Zr6Sn2P in P-62m by DFT (r2SCAN) -> Vzz(Sn) 9.64 ×10²¹ V/m², electric field gradient asymmetry η at the tin nucleus 0.00, Vzz(P) -2.18 ×10²¹ V/m², electric field gradient asymmetry η at the phosphorus nucleus 0.00
Gd2In in P63/mmc by DFT (PBEsol) (remark: without LO-TO splitting) -> highest optical phonon frequency at Γ 139 cm^-1
ZrFe3Co2 in Imm2 by DFT-LDA -> net spin moment 1.22 Bohr magnetons per atom
(010)-oriented BaSrMgAs2 surface in Cmc21, no. 36 by r2SCAN+rVV10 -> surface formation energy 0.81 J/m2
LaBi2TaO7 in Imma, no. 74 by DFT (r2SCAN) -> single-crystal elastic constant C44 92.9 GPa, single-crystal elastic constant C55 46.8 GPa, single-crystal elastic constant C66 68.9 GPa
LaFe2Ge2 in I4/mmm, no. 139, uniaxial strain ∥ [100]: +1.6% by hybrid DFT (HSE06) (remark: without LO-TO splitting) -> highest optical phonon frequency at Γ 335 cm^-1
RbPu2Br7 in Cmmm, no. 65 by r2SCAN+rVV10 shifted to the HSE06 gap -> static index of refraction (electronic only) 1.79, high-frequency dielectric constant 3.21, index of refraction n for 589 nm light 1.83, birefringence in the long-wavelength limit 0.051, Δn at 589 nm 0.070, Abbe value 23
Sr2Pd4Ge3As in P-4m2, no. 115 by DFT (r2SCAN) (remark: metallic, and in good metals electrons carry most of the heat) -> bulk/shear modulus ratio 3.15, longitudinal wave speed cL 4.22 km s⁻¹, shear wave velocity 1.99 km s⁻¹, Debye velocity 2.24 km s⁻¹, Debye temperature (ΘD) 246 K, κL,min 0.62 W/(m·K)
CaLa2YS4 in P2/m, no. 10 by DFT (r2SCAN) -> C_abs/V of a small sphere in water (400–700 nm) 35 μm²/μm³, C_abs/V of a small sphere in water (700–1350 nm) 22 μm²/μm³
La3Rh4As4 in Immm by DFT (r2SCAN) -> per-atom electron population of the occupied La(5d) states 2.1, normalized first moment of the occupied La 5d projected density of states about EF -2.80 eV, per-atom electron population of the occupied La(4f) states 0.2, normalized first moment of the occupied La 4f projected density of states about EF -1.88 eV, per-atom electron population of the occupied Rh(4d) states 8.3, normalized first moment of the occupied Rh 4d projected density of states about EF -2.70 eV
(100)-oriented BaAuScTe3 surface in P21/m, no. 11, Au termination above Te by r2SCAN+rVV10 -> outward relaxation of surface Au atoms relative to the slab center -0.77 Å
ZnInGaO4 in Cmcm by DFT (r2SCAN) -> ΔE_hull 62 meV per atom, cohesive energy Ec 4.42 eV per atom, ρ 6.25 g/cm3 [experiment: ZnInGaO4 (R-3m): density 6.1 g/cm³ (single crystal, epitaxial film, X-ray reflectivity)]
C8H16CuF6N4O4V in P2/c, no. 13 by r2SCAN+rVV10 shifted to the HSE06 gap -> static index of refraction (electronic only) 1.61, high-frequency dielectric constant 2.60, index of refraction n for 589 nm light 1.64, birefringence in the long-wavelength limit 0.060, Δn at 589 nm 0.064, Abbe value 34
lithium indium double molybdate in C2/c, no. 15, for T = 300 K by DFT (r2SCAN) -> lattice thermal conductivity 3.7 W/(m·K), lattice contribution to thermal conductivity in the isotopically pure limit 3.7 W/(m·K), polycrystalline lattice thermal conductivity (100 nm grain size) 3.0 W/(m·K), lattice component of thermal diffusivity 1.4 mm²/s, volumetric heat capacity at constant volume 2.69 MJ/(m³ K), anharmonic linewidth/frequency (heat-capacity-weighted, %) 2.5
La3Pt3InSn2 in Amm2, no. 38 by HSE12s -> volume per atom 23.7 Å³ per atom
MnAl2Se2S2 in C2, no. 5 by DFT (r2SCAN) -> ΔHf -1.12 eV per atom
CsSrBrCl2 in P4/mmm, no. 123 by r2SCAN+rVV10 -> shortest Sr–Cl bond length 2.81 Å, shortest Sr–Br bond length 2.97 Å, shortest Cs–Br bond length 3.97 Å
C7H5NO5Sr in P-1, no. 2 by r2SCAN+rVV10 -> N NQCC (absolute value) 4.47 MHz, frequency of the uppermost N NQR line 3.66 MHz
CsCe2CuS4 in Cmcm by hybrid DFT (HSE06) -> calculated energy gap 1.92 eV
CsIO3 in R3m, holes by r2SCAN + SOC -> Seebeck coefficient at room temperature and a carrier concentration of 1e+18 cm⁻³ 522 uV/K, Seebeck coefficient at room temperature and a carrier concentration of 1e+19 cm⁻³ 326 uV/K, Seebeck coefficient at room temperature and a carrier concentration of 1e+20 cm⁻³ 145 uV/K, Seebeck coefficient at room temperature and a carrier concentration of 1e+21 cm⁻³ 44 uV/K
BaRhSbO6 in P312, no. 149 by DFT (r2SCAN) -> Ba root mean square displacement (1D RMSD) at 298 K 0.099 Å, Rh root mean square displacement (1D RMSD) at 298 K 0.073 Å, Sb root mean square displacement (1D RMSD) at 298 K 0.076 Å, O root mean square displacement (1D RMSD) at 298 K 0.099 Å
Ruddlesden–Popper Li2La2Ti3O10 by DFT (r2SCAN) -> bulk modulus 131 GPa
(C6H10O4N2)Cl2 in P-1, no. 2 by r2SCAN + SOC -> r2SCAN band gap with spin-orbit coupling 3.53 eV
MnF2(100) (P42/mnm)/Ca2SiO4(100) (Pnma) junction by r2SCAN+rVV10 -> work of separation 1.56 J/m2, smallest cross-interface atomic separation 2.08 Å, interfacial dipole shift 2.72 eV